First-principles data

- rhombohedral Sr3La3YTe8 [R-3m]: r2SCAN+rVV10 ε2^inter(0.5 eV) 5.1, ε2^inter(0.75 eV) 1.3, ε2^inter(1 eV) 0.70, ε2^inter(1.25 eV) 0.74, ε2^inter(1.5 eV) 1.6, ε2^inter(2 eV) 0.33
- tetragonal Ni2CuAgN [P4/mmm]: r²SCAN ε2^inter(0.5 eV) 33, ε2^inter(0.75 eV) 27, ε2^inter(1 eV) 25, ε2^inter(1.25 eV) 18, ε2^inter(1.5 eV) 14, ε2^inter(2 eV) 14
- monoclinic Ag5Zn2Al4 [C2/m]: r²SCAN ε2^inter(0.5 eV) 89, ε2^inter(0.75 eV) 56, ε2^inter(1 eV) 49, ε2^inter(1.25 eV) 33, ε2^inter(1.5 eV) 27, ε2^inter(2 eV) 28
- trigonal K3Na2AlF9 [P-3m1]: r²SCAN ε2^inter(3 eV) 0.01, ε2^inter(5 eV) 0.00
- cubic Zr6Os7Al16 [Fm-3m]: r²SCAN ε2^inter(3 eV) 9.5, ε2^inter(5 eV) 9.1
- orthorhombic Y2PdGe3 [Pmm2]: r²SCAN ε2^inter(0.5 eV) 29, ε2^inter(0.75 eV) 39, ε2^inter(1 eV) 24, ε2^inter(1.25 eV) 22, ε2^inter(1.5 eV) 24, ε2^inter(2 eV) 19
- tetragonal SrRhIrGe2 [P4/nmm]: r²SCAN ε2^inter(0.5 eV) 69, ε2^inter(0.75 eV) 55, ε2^inter(1 eV) 35, ε2^inter(1.25 eV) 34, ε2^inter(1.5 eV) 30, ε2^inter(2 eV) 14
- cubic CeNi2 [Fd-3m]: r²SCAN ε2^inter(3 eV) 23, ε2^inter(5 eV) 8.6
- HgPtCl5 [C2/c]: r2SCAN+rVV10 ε2^inter(0.5 eV) 0.25, ε2^inter(0.75 eV) 0.06, ε2^inter(1 eV) 0.04, ε2^inter(1.25 eV) 0.16, ε2^inter(1.5 eV) 0.35, ε2^inter(2 eV) 0.73
- monoclinic CaAg2Au8 [C2/m]: r²SCAN ε2^inter(3 eV) 7.4, ε2^inter(5 eV) 4.9
- La2Au4GaAl3 [P-4m2]: r²SCAN ε2^inter(3 eV) 7.3, ε2^inter(5 eV) 8.1
- tetragonal WPtCu [P4/nmm]: r²SCAN ε2^inter(3 eV) 18, ε2^inter(5 eV) 9.5
- BaPdPtAu3 [P-6m2]: r²SCAN ε2^inter(3 eV) 10, ε2^inter(5 eV) 4.6
- La3Ni7Al2 [R-3m]: r²SCAN ε2^inter(0.5 eV) 81, ε2^inter(0.75 eV) 59, ε2^inter(1 eV) 45, ε2^inter(1.25 eV) 38, ε2^inter(1.5 eV) 34, ε2^inter(2 eV) 21
- rhombohedral Ca3Y5Se8 [R-3m]: r²SCAN ε2^inter(0.5 eV) 25, ε2^inter(0.75 eV) 15, ε2^inter(1 eV) 5.1, ε2^inter(1.25 eV) 2.2, ε2^inter(1.5 eV) 1.4, ε2^inter(2 eV) 1.3
- orthorhombic YTi2 [Cmcm]: r²SCAN ε2^inter(0.5 eV) 62, ε2^inter(0.75 eV) 42, ε2^inter(1 eV) 27, ε2^inter(1.25 eV) 24, ε2^inter(1.5 eV) 29, ε2^inter(2 eV) 24
- tetragonal ordered CaGa2.5Al1.5 [P-4m2]: r²SCAN ε2^inter(3 eV) 26, ε2^inter(5 eV) 4.8
- tetragonal BaIr2Sn2 [I4/mmm]: r²SCAN ε2^inter(3 eV) 8.5, ε2^inter(5 eV) 8.4
- tetragonal ScHf4Zr4 [I4/mmm]: r²SCAN ε2^inter(0.5 eV) 74, ε2^inter(0.75 eV) 41, ε2^inter(1 eV) 35, ε2^inter(1.25 eV) 31, ε2^inter(1.5 eV) 23, ε2^inter(2 eV) 15
- hexagonal CaCuIn [P-62m]: r²SCAN ε2^inter(3 eV) 8.2, ε2^inter(5 eV) 3.7
- orthorhombic Ca3AgAu3 [Imm2]: r²SCAN ε2^inter(0.5 eV) 38, ε2^inter(0.75 eV) 26, ε2^inter(1 eV) 26, ε2^inter(1.25 eV) 18, ε2^inter(1.5 eV) 19, ε2^inter(2 eV) 12
- Ir2GeSb [Pmc21]: r²SCAN ε2^inter(0.5 eV) 6.5, ε2^inter(0.75 eV) 8.4, ε2^inter(1 eV) 8.4, ε2^inter(1.25 eV) 11, ε2^inter(1.5 eV) 15, ε2^inter(2 eV) 18
- tetragonal La2Ni4AuP3 [P-4m2]: r²SCAN ε2^inter(0.5 eV) 46, ε2^inter(0.75 eV) 26, ε2^inter(1 eV) 22, ε2^inter(1.25 eV) 25, ε2^inter(1.5 eV) 21, ε2^inter(2 eV) 15
- monoclinic Sr2Au7In2 [C2/m]: r²SCAN ε2^inter(3 eV) 5.6, ε2^inter(5 eV) 4.8